crystal, space group, case, method, "median v_g (heat carriers, highest-κ direction) [km s⁻¹]", median lifetime of the phonons responsible for heat conduction along the easiest heat-flow direction [ps]
triclinic VLa2LiO6, P-1, at 600 kelvin, DFT (r2SCAN), 2.0, 2.3